Calculated properties

Within r2SCAN's harmonic phonons, CdAlSbTe (R3m) is found to have a band-gap ZPR (fixed lattice, r2SCAN phonons) of -42 meV and a ΔE_g(300 K) at fixed lattice parameters with r2SCAN phonons of -127 meV. Within r²SCAN, BaMgPd (P4/nmm) is found to have an absorptive part of the interband relative permittivity at 3 eV of 7.4 and an absorptive part of the interband relative permittivity at 5 eV of 2.0. Within HSE, monoclinic InYNa2O4 (No. 10) is found to have an E_f of -2.26 eV/atom. orthorhombic Zn4CuRhLa2 (No. 38) was studied in r²SCAN, where its number of 5d electrons per lanthanum atom in filled states equals 2.7, its occupied La 5d band center relative to the Fermi level equals -2.39 eV, its number of 4f electrons per lanthanum atom in filled states equals 0.2, its occupied La 4f band center relative to the Fermi level equals -1.62 eV, its number of 4d electrons per rhodium atom in filled states equals 8.6 and its occupied Rh 4d band center relative to the Fermi level equals -2.42 eV. rhombohedral YIn2Sc2N5 (No. 166) was studied in GGA-PBEsol, where its CBM effective mass equals 0.34 m_e. Within r²SCAN, Ta4GaSi (I422) is found to have an E_f of -0.45 eV/atom. monoclinic ScBiBr6 (No. 5) was studied in r2SCAN shifted to the HSE06 gap + spin-orbit coupling, where its refractive index at 589 nm normal to the ab plane equals 2.19, its n (E ∥ a, λ = 589 nm) equals 2.31 and its index of refraction for b-polarized light (589 nm) equals 2.32. Within HSE06 + spin-orbit coupling, p-type transport in tetragonal ZnBa3ON2 (No. 123) is found to have a thermopower S with 1e+18 carriers/cm³ at 300 K of 547 μV K⁻¹, a thermopower S with 1e+19 carriers/cm³ at 300 K of 353 μV K⁻¹, a thermopower S with 1e+20 carriers/cm³ at 300 K of 184 μV K⁻¹ and a thermopower S with 1e+21 carriers/cm³ at 300 K of 91 μV K⁻¹. Within r2SCAN+rVV10 with HSE06 band edges, an arsenic antisite on the gallium site in chalcopyrite GaSb0.5As0.5 (under the most favorable growth conditions for the defect) is found to have an E_form at the VBM (q = +2) of 1.47 eV, an E_form at the VBM (q = +1) of 1.58 eV, an E_form at the VBM (q = 0) of 2.05 eV, an E_form at the VBM (q = -1) of 3.43 eV and an E_form at the VBM (q = -2) of 4.71 eV. Within r2SCAN+rVV10, trigonal NaRbTeBr6 (No. 149) is found to have a m_e* (DOS) of 2.5 m_e, a conduction-band effective DOS at 300 K of 1e+20 per cm³, a gap to the next-higher conduction band of 0.18 eV, an effective mass of holes of 13 m_e, a hole density-of-states effective mass of 16 m_e and a VB effective density of states at 300 K of 1.7e+21 per cm³. monoclinic NpMgNa2Se4 (No. 10) was studied in r²SCAN, where its unsigned on-site spin magnetic moment (Np, w/ SOC) equals 2.89 μB. monoclinic Al3Au2La2 (No. 12) was studied in r²SCAN, where its unscreened free-electron (Drude) plasma energy equals 3.59 eV, its minimum principal-axis bare plasma energy ħω_p,min equals 3.29 eV, its lowest plasmon energy ħω_pl equals 13.31 eV, its plasmonic FOM (−Re ε/Im ε) at 633 nm equals 0.30, its solar energy absorption of an opaque layer equals 38 % and its luminous transmittance T_lum for a 10 nm thin film equals 26 %.